r²SCAN predicts that orthorhombic SrPd₄B (Pnma) has a Drude plasma frequency in the a direction of 4.2 eV, a Drude plasma frequency along b of 3.0 eV and a ħω_p,c of 2.5 eV.